According to r²SCAN, LiOsO3 [Pnma] has a cell volume of 194.8 Å³ and a number of atoms in the cell of 20.

At the r2SCAN+rVV10 level, LaY3O6 [Cm] shows a cell volume (20 atoms) of 282.7 Å³.

According to r²SCAN, ZnIn2SnO6 [R3] has a cell volume (hexagonal axes, 30 atoms) of 361.5 Å³.

At the r²SCAN level, Sr3LaPt2 [C2/m] shows a cell volume of 868.1 Å³ and a number of atoms in the cell of 24.

At the LDA level, NaGaPbO4 [I-4] (remark: doubtful: it relaxed to a cell whose proportions differ from the given one's by over 8%) shows a cell volume (Z = 2) of 217.8 Å³ and a volume per atom of 15.56 Å³.

According to HSE, Ga2GeTe [I-42d] has a cell volume of 428.3 Å³ and a number of atoms in the cell of 16.

According to LDA, CuZr [Pm-3m] has a cell volume of 32.52 Å³ and a number of formula units Z of 1.

According to r2SCAN+rVV10, alpha-NaN3 has a cell volume (Z = 2) of 107.9 Å³.

According to r²SCAN, Ba6IrPt [R-3] has a cell volume (hexagonal axes) of 1171 Å³ and a number of formula units Z of 3.

According to r2SCAN+rVV10+SOC, Nb3Ru4Ti [I4/mmm] has a cell volume of 245.4 Å³ and a number of atoms in the cell of 16.

At the HSE level, LiCu2AsS4 [I-42m] shows a cell volume of 305.7 Å³ and a number of formula units Z of 2.

According to r²SCAN, cubic Ca2Sn has a cell volume of 429.3 Å³ and a number of atoms in the cell of 12.

At the r²SCAN level, LiIn2AsS2 [I-4m2] shows a cell volume (Z = 2) of 294.9 Å³.

According to LDA, K2Al2Po3Te [Fmm2] has a cell volume (Z = 4) of 1015 Å³ and a volume per atom of 31.70 Å³.

At the GGA-PBEsol level, Ag3AsSe4 [P-43m] shows a cell volume of 202.1 Å³ and a number of formula units Z of 1.

According to SevenNet-0+D3(BJ) (machine-learned potential), Pb2In2O5 [Ima2] has a cell volume (Z = 4) of 588.9 Å³ and a volume per atom of 16.36 Å³.

According to r²SCAN, Ti4CN3 [Pm-3m] has a cell volume of 76.96 Å³ and a number of atoms in the cell of 8.

At the SCAN level, V2PdCu [P4/mmm] shows a cell volume of 51.78 Å³ and a number of atoms in the cell of 4.

According to GGA-PBE, Ge2N2O [Cmc21] has a cell volume of 286.6 Å³ and a number of atoms in the cell of 20.

At the vdW-DF-cx level, PtN2O2 [R-3m] shows a cell volume (hexagonal axes, Z = 3) of 202.4 Å³.

At the r²SCAN level, YAcO2Cl2 [Ima2] shows a cell volume (Z = 4) of 473.3 Å³.

According to r2SCAN+rVV10, Rb5NbS4Cl2 [Amm2] has a cell volume of 835.2 Å³ and a number of atoms in the cell of 24.

According to r2SCAN+D3(BJ)-ATM, LiAgS [Cmme] has a cell volume (12 atoms) of 223.3 Å³.

According to r2SCAN+SOC, SnGe5N8 [F-43m] has a cell volume of 586.4 Å³ and a number of formula units Z of 4.

According to r²SCAN, YNi5Ge2Si [Cmcm] has a cell volume of 504.4 Å³ and a number of formula units Z of 4.

According to AM05, BaSrTi2O6 [Fm-3m] has a cell volume of 488.4 Å³, a number of atoms in the cell of 40 and a volume per atom of 12.21 Å³.

At the WC level, MgZrIrCo [F-43m] shows a cell volume (16 atoms) of 244.7 Å³ and a volume per atom of 15.29 Å³.

According to GGA-PBE, TaNb2VO10 [Pm] has a cell volume of 237.1 Å³ and a number of atoms in the cell of 14.

At the GGA-PBE level, PdO2 [Pnnm] shows a cell volume of 64.86 Å³ and a number of formula units Z of 2.

At the BLYP level, Ag3BiSe4 [P-43m] shows a cell volume of 250.6 Å³ and a number of formula units Z of 1.

At the GGA-PBEsol level, Ir3CuAl4 [P2/m] shows a cell volume of 108.4 Å³ and a number of formula units Z of 1.

According to r2SCAN+rVV10, Hg4TeSe3 [Pmm2] has a cell volume of 242.8 Å³, a number of formula units Z of 1 and a volume per atom of 30.35 Å³.